Pt2CoNi4Al7 [Pm] was studied in DFT-r2SCAN (remark: another spin order may be lower), where its net magnetic moment per formula unit equals 1.10 μB. Within optB86b-vdW, SnH4 [C2/c] is found to have a net magnetic moment of 0.00 μB/formula unit. FePtSi [P63/mmc] was studied in mBEEF (remark: another spin order may be lower), where its net moment equals 2.76 μB per formula unit. Within PBE+U, Eu2Ru3Ga5 [Ibam] (remark: another spin order may be lower) is found to have a magnetic moment per formula unit of 14.19 μB. MnCoGe [Cmcm] was studied in DFT-PBEsol (remark: another spin order may be lower), where its magnetic moment equals 2.93 μB per formula unit. Mg3Ge3V2O12 [C2/c] was studied in r²SCAN+U (remark: the magnetic order is undecided), where its magnetic moment equals 0.00 μB per formula unit. Y3SnSe2 [C2/c] was studied in r²SCAN+rVV10, where its total spin moment equals 0.00 μB/formula unit. CsNa2Ba2H5I2 [I4/mmm] was studied in DFT-r2SCAN, where its magnetic moment equals 0.00 μB per formula unit.